Calculated properties

Sr₃Cu₂Zn₄ (P6̄m2, #187) | r²SCAN | resistivity times mean free path along worst axis 30.9 ×10⁻¹⁶ Ω m²
ordered Ba₀.₅Sr₀.₅ (P6̄m2, #187) | r²SCAN | resistivity times mean free path along worst axis 102 ×10⁻¹⁶ Ω m²
NbNiAuAl (P4mm, #99) | r²SCAN | resistivity times mean free path along worst axis 13.4 ×10⁻¹⁶ Ω m²
Ca₂Ni₁₂Si₇ (P6̄, #174) | r²SCAN | resistivity times mean free path along worst axis 28.0 ×10⁻¹⁶ Ω m²
Mg5Rh4Au (P4/mmm) | r²SCAN | resistivity times mean free path along worst axis 13.9 ×10⁻¹⁶ Ω m²
Au₁₀Zn₆Ga (P3̄1m, #162) | r²SCAN | resistivity times mean free path along worst axis 12.7 ×10⁻¹⁶ Ω m²
MnB₂ (Pmmn, #59) | r²SCAN | resistivity times mean free path along worst axis 35.0 ×10⁻¹⁶ Ω m²
MoCrMn (Imma) | r²SCAN | resistivity times mean free path along worst axis 15.1 ×10⁻¹⁶ Ω m² | spin polarisation of current -4 %
CaMg₂Ga (P4/nmm, #129) | r²SCAN | resistivity times mean free path along worst axis 114 ×10⁻¹⁶ Ω m²
TiTaMo (Cmcm, #63) | r²SCAN | resistivity times mean free path along worst axis 15.7 ×10⁻¹⁶ Ω m²
ordered Ga₀.₆Al₀.₄ (Fdd2, #43) | r²SCAN | resistivity times mean free path along worst axis 7.86 ×10⁻¹⁶ Ω m²
Ba₂MgAu (P4/mmm, #123) | r²SCAN | resistivity times mean free path along worst axis 15.3 ×10⁻¹⁶ Ω m²
ScSbTe (I4/mmm, #139) | r2SCAN+rVV10 | resistivity times mean free path along worst axis 455 ×10⁻¹⁶ Ω m²
CaYCuAu (Amm2) | r²SCAN | resistivity times mean free path along worst axis 27.1 ×10⁻¹⁶ Ω m²
Sc₂SiP (Cmcm, #63) | r²SCAN | resistivity times mean free path along worst axis 38.9 ×10⁻¹⁶ Ω m²
Ba₆InI₅ (C2/m, #12) | r2SCAN+rVV10 | resistivity times mean free path along worst axis 45.1 ×10⁻¹⁶ Ω m²